Task: estimate the r2SCAN, harmonic result for V$_2$Mn$_3$Al (P$\bar{3}$m1, trigonal).
Answer: ω$_{upper}$/ω$_{lower}$ of the lowest phonon gap (r2SCAN, 1 if none) 1.19, r2SCAN ZPE 41.8 meV atom⁻¹ and S$_{vib}$(298 K, r2SCAN) 152.4 J/(mol K)

Q: What does r2SCAN give for BaLa$_5$Zn$_6$ (Cmmm, orthorhombic)?
A: The energy above the convex hull is 41 meV atom⁻¹, the E$_{coh}$ is 2.82 eV atom⁻¹, the density of states at the Fermi level is 0.88 per eV per atom, the γ$_{band}$ is 25.0 mJ/(mol K²) and the mass per unit volume is 6.19 g/cm3.

Task: estimate the r2SCAN result for InAlS$_3$ (R3c, rhombohedral).
Answer: lowest zone-center optical phonon frequency (negative if imaginary) 87.95 cm^-1, α$_V$/3 (300 K) 9.391 ×10⁻⁶ K⁻¹, average Grüneisen parameter at room temperature 1.343, heat capacity at room temperature under constant pressure 112.80 J/(mol K) and S at 298.15 K 133.30 J/(mol K)

Q: What does r2SCAN+rVV10 give for Cs$_3$PaNp$_2$S$_6$ (C2/m, monoclinic)?
A: The energy above the convex hull is 9 meV atom⁻¹, the E$_{coh}$ is 4.98 eV atom⁻¹, the density of states at the Fermi level is 0.46 per eV per atom, the γ$_{band}$ is 12.8 mJ/(mol K²), the mass per unit volume is 6.01 g/cm3 and the heat of formation with spin-orbit effects included is -1.804 eV atom⁻¹.

Q: What does r2SCAN give for CaFeOSe (Cmc21)?
A: The heat capacity at constant volume (50 K) is 23.6 J/(mol K), the heat capacity at constant volume (100 K) is 52.8 J/(mol K), the heat capacity at constant volume (200 K) is 78.0 J/(mol K), the heat capacity at constant volume (298 K) is 88.0 J/(mol K), the heat capacity at constant volume (600 K) is 96.4 J/(mol K) and the heat capacity at constant volume (1000 K) is 98.4 J/(mol K).

Task: estimate the PBEsol+DMFT result for Co4Al3Ge (P4/mmm) (at 10 GPa).
Answer: Sommerfeld parameter γ 20.608 mJ/(mol K²)

Q: What does r2SCAN give for Y$_2$PtAg$_3$ (Pmm2, orthorhombic)?
A: The energy above the convex hull is 127 meV atom⁻¹, the E$_{coh}$ is 4.25 eV atom⁻¹, the density of states at the Fermi level is 0.63 per eV per atom, the γ$_{band}$ is 8.82 mJ/(mol K²), the mass per unit volume is 8.89 g/cm3 and the heat of formation with spin-orbit effects included is -0.489 eV atom⁻¹.

Task: estimate the r2SCAN result for La$_6$Au$_5$Sn (Cmmm, orthorhombic).
Answer: energy above the convex hull 76 meV atom⁻¹, E$_{coh}$ 4.49 eV atom⁻¹, density of states at the Fermi level 0.69 per eV per atom, γ$_{band}$ 19.4 mJ/(mol K²), mass per unit volume 9.75 g/cm3 and heat of formation with spin-orbit effects included -0.845 eV atom⁻¹

Q: What does r2SCAN give for Sc$_3$FeC$_4$ (Immm, orthorhombic)?
A: The heat capacity at constant volume (50 K) is 8.0 J/(mol K), the heat capacity at constant volume (100 K) is 44.8 J/(mol K), the heat capacity at constant volume (200 K) is 109.6 J/(mol K), the heat capacity at constant volume (298 K) is 144.8 J/(mol K), the heat capacity at constant volume (600 K) is 181.6 J/(mol K) and the heat capacity at constant volume (1000 K) is 192.8 J/(mol K).

Task: estimate the r2SCAN result for TiNiAu (I4mm).
Answer: energy above the convex hull 10 meV atom⁻¹, E$_{coh}$ 4.72 eV atom⁻¹, density of states at the Fermi level 0.41 per eV per atom, γ$_{band}$ 2.88 mJ/(mol K²), mass per unit volume 11.62 g/cm3 and heat of formation with spin-orbit effects included -0.492 eV atom⁻¹

Q: What does PBEsol+DMFT give for YNbGe (I4/mmm, tetragonal)?
A: The Sommerfeld parameter γ is 10.770 mJ/(mol K²).

Q: What does r2SCAN give for SrFeIrAs$_2$ (I$\bar{4}$m2, tetragonal)?
A: The energy above the convex hull is 108 meV atom⁻¹, the E$_{coh}$ is 4.49 eV atom⁻¹, the density of states at the Fermi level is 0.63 per eV per atom, the γ$_{band}$ is 7.45 mJ/(mol K²), the mass per unit volume is 8.10 g/cm3 and the heat of formation with spin-orbit effects included is -0.624 eV atom⁻¹.

Q: What does r2SCAN+rVV10 give for UHfSe$_4$ (C2/m, monoclinic)?
A: The E$_{coh}$ is 5.39 eV atom⁻¹, the density of states at the Fermi level is 0.38 per eV per atom, the γ$_{band}$ is 5.34 mJ/(mol K²), the mass per unit volume is 7.28 g/cm3 and the heat of formation with spin-orbit effects included is -1.479 eV atom⁻¹.

Task: estimate the r2SCAN, harmonic result for CsSc$_7$Ir$_6$Pt$_2$Al$_3$Te$_2$ (Pmmm, orthorhombic).
Answer: ω$_{upper}$/ω$_{lower}$ of the lowest phonon gap (r2SCAN, 1 if none) 1, r2SCAN ZPE 32.5 meV atom⁻¹ and S$_{vib}$(298 K, r2SCAN) 710 J/(mol K)

Q: What does PBEsol+DMFT at 600 K with a fixed double counting give for Nb3Ni3C (Fd-3m)?
A: The smaller of the magnetic-ion shares of the valence and conduction band edge states in DMFT, taken as 0 when no gap exists or a wide band sets it is 0.00 % and the electronic heat capacity coefficient by DMFT is 27.3 mJ/(mol K²).

Q: What does r2SCAN+rVV10 give for Rb2Tl2Br5 (Ima2)?
A: The energy above the convex hull is 88 meV atom⁻¹, the E$_{coh}$ is 2.80 eV atom⁻¹, the density of states at the Fermi level is 0.12 per eV per atom, the γ$_{band}$ is 2.52 mJ/(mol K²), the mass per unit volume is 4.44 g/cm3 and the heat of formation with spin-orbit effects included is -1.241 eV atom⁻¹.